## Sc2O3 (R-3c)
PET-OMat-S (machine-learned potential) results
cell volume (hexagonal axes): 358.6 Å³
number of formula units Z: 6